With DFT-HSE06, we obtain for Ge-site Hf adjacent to O-site F (HfGe–FO) in quartz-type GeO2 (remark: F_O–Hf_Ge(-1) has rearranged away from the named sites) a (+/-) defect level above the top of the valence band of 4.26 eV and a (+/-) defect level below the bottom of the conduction band of 1.20 eV.
With r²SCAN with HSE06 band edges, we obtain for S on Zn's site in Zn4P6N12S [I-43m] a (0/-) defect level above the top of the valence band of 2.34 eV, a (0/-) defect level below the bottom of the conduction band of 3.49 eV, a (-/2-) defect level above the top of the valence band of 2.92 eV and a (-/2-) defect level below the bottom of the conduction band of 2.91 eV.
With DFT-HSE06, we obtain for S-site F (FS) in monoclinic LaSbS2Br2 [P21/c] (4e site (0.16, 0.07, 0.81)) a (+/0) defect level above the top of the valence band of 1.66 eV and a (+/0) defect level below the bottom of the conduction band of 1.33 eV.
With DFT-HSE06, we obtain for interstitial F in SrCuSF [P4/nmm] (remark: further charges may be stable) a (0/-) defect level above the top of the valence band of 0.41 eV and a (0/-) defect level below the bottom of the conduction band of 2.46 eV.
Calculations on Se-site F (FSe) in orthorhombic Cd4Te3Se [Pmm2] with r²SCAN+rVV10 with HSE06 band edges yield a (+/-) defect level above the top of the valence band of 1.08 eV and a (+/-) defect level below the bottom of the conduction band of 0.31 eV.
Calculations on an Er antisite on the Ge site in tetragonal Er₂Ge₂O₇ with DFT-HSE06 (remark: further charges may be stable; 4f levels left out) yield a (0/-) defect level above the top of the valence band of 1.68 eV and a (0/-) defect level below the bottom of the conduction band of 4.09 eV.
With DFT-HSE06, we obtain for O vacancy in BaSi6ON8 [Imm2] a (0/-) defect level above the top of the valence band of 4.66 eV, a (0/-) defect level below the bottom of the conduction band of 0.96 eV, a (-/2-) defect level above the top of the valence band of 4.89 eV and a (-/2-) defect level below the bottom of the conduction band of 0.74 eV.
With DFT-r2SCAN, we obtain for H at an interstitial site adjacent to a vacant Zn site (H(i)–Va(Zn)) in monoclinic InGaZnO4 [P2/m] (ordered arrangement of the alloy atoms) (remark: the host may rearrange around v_Zn–H_i(+2); a lower state of v_Zn–H_i(+2) may be missing; the host may rearrange around v_Zn–H_i(+1)) a (2+/+) defect level above the top of the valence band of -0.26 eV.
Calculations on S-site N (NS) in monoclinic Zn3Se2S [Cc] with r²SCAN with HSE06 band edges yield a (0/-) defect level above the top of the valence band of 0.09 eV and a (0/-) defect level below the bottom of the conduction band of 2.59 eV.
With DFT-HSE06, we obtain for F at an interstitial site adjacent to Hf-site Al (F(i)–Al(Hf)) in monoclinic HfO2 (remark: Al_Hf–F_i(0) can rearrange into a lower defect; Al_Hf–F_i can rearrange into a lower defect) a (0/2-) defect level above the top of the valence band of 2.09 eV and a (0/2-) defect level below the bottom of the conduction band of 3.60 eV.
Calculations on interstitial Ge in δ-GeS2 [I41/acd] with DD-RSH-CAM (remark: further charges may be stable) yield a (2+/0) defect level above the top of the valence band of 1.93 eV and a (2+/0) defect level below the bottom of the conduction band of 2.18 eV.
Calculations on H at an interstitial site (H(i)) in tetragonal Pb4ZrTi3O12 [I4mm] with r²SCAN with HSE06 band edges yield a (+/-) defect level above the top of the valence band of 2.87 eV and a (+/-) defect level below the bottom of the conduction band of 0.46 eV.
Calculations on a vacant Ba site (VBa) in rhombohedral Ba2NH [R-3m] with r²SCAN with HSE06 band edges yield a (4+/0) defect level above the top of the valence band of 0.64 eV, a (4+/0) defect level below the bottom of the conduction band of 1.34 eV, a (0/2-) defect level above the top of the valence band of 1.62 eV and a (0/2-) defect level below the bottom of the conduction band of 0.36 eV.
With DD-RSH-CAM, we obtain for F at an interstitial site (F(i)) in 4H-SiC [P63mc] a (+/-) defect level above the top of the valence band of 1.12 eV and a (+/-) defect level below the bottom of the conduction band of 2.24 eV.
Calculations on Zr on La's site in LaV2O6(IO3) [Pbcm] with r²SCAN with HSE06 band edges yield a (+/0) defect level above the top of the valence band of 2.89 eV and a (+/0) defect level below the bottom of the conduction band of 1.06 eV.
Calculations on O vacancy in tetragonal scheelite BiVO4 [I41/a] with DD-RSH-CAM (remark: further charges may be stable) yield a (2+/+) defect level above the top of the valence band of 1.89 eV and a (2+/+) defect level below the bottom of the conduction band of 2.01 eV.
Calculations on Al on Mg's site in CaMg3(CO3)4 [R32] with DFT-HSE06 yield a (2-/3-) defect level above the top of the valence band of 6.33 eV and a (2-/3-) defect level below the bottom of the conduction band of 0.70 eV.
With DFT-HSE06, we obtain for Se-site N (NSe) in hexagonal La3ZnGaSe7 [P63] (2b site (1/3, 2/3, 0.21)) a (0/-) defect level above the top of the valence band of 0.03 eV and a (0/-) defect level below the bottom of the conduction band of 2.42 eV.
With r²SCAN+rVV10 with HSE06 band edges, we obtain for a vacant Te site (VTe) in orthorhombic BaY2Te4 [Pnma] (4c site (0.37, 0.25, 0.53)) (remark: further charges may be stable) a (2+/+) defect level above the top of the valence band of 1.30 eV, a (2+/+) defect level below the bottom of the conduction band of 0.11 eV, a (+/0) defect level above the top of the valence band of 1.38 eV and a (+/0) defect level below the bottom of the conduction band of 0.03 eV.
Calculations on interstitial H in LiNbO3-type ZnTiO3 [R3c] with r²SCAN with HSE06 band edges yield a (+/0) defect level above the top of the valence band of 3.84 eV and a (+/0) defect level below the bottom of the conduction band of 0.73 eV.
Calculations on Si on Ga's site in zinc-blende GaSb [F-43m] with r²SCAN+rVV10 with HSE06 band edges (remark: further charges may be stable) yield a (+/0) defect level above the top of the valence band of 0.87 eV and a (+/0) defect level below the bottom of the conduction band of 0.00 eV.
Calculations on a vacant F site (VF) in orthorhombic perovskite KCaF3 (4c site (0.47, 0.25, 0.58)) with DFT-HSE06 yield a (+/0) defect level above the top of the valence band of 6.99 eV, a (+/0) defect level below the bottom of the conduction band of 1.97 eV, a (0/-) defect level above the top of the valence band of 8.40 eV and a (0/-) defect level below the bottom of the conduction band of 0.57 eV.
With r²SCAN with HSE06 band edges, we obtain for interstitial O in BaW2TeO9 [P21] (remark: further charges may be stable) a (3+/+) defect level above the top of the valence band of 1.01 eV, a (3+/+) defect level below the bottom of the conduction band of 3.60 eV, a (+/0) defect level above the top of the valence band of 1.23 eV, a (+/0) defect level below the bottom of the conduction band of 3.39 eV, a (0/2-) defect level above the top of the valence band of 2.69 eV and a (0/2-) defect level below the bottom of the conduction band of 1.92 eV.
With DFT-HSE06, we obtain for O-site C (CO) in KTP-type KGeO(PO4) (at (0.11, 0.81, 0.53), Wyckoff 4a) a (2+/+) defect level above the top of the valence band of 2.09 eV, a (2+/+) defect level below the bottom of the conduction band of 3.55 eV, a (-/2-) defect level above the top of the valence band of 4.91 eV and a (-/2-) defect level below the bottom of the conduction band of 0.73 eV.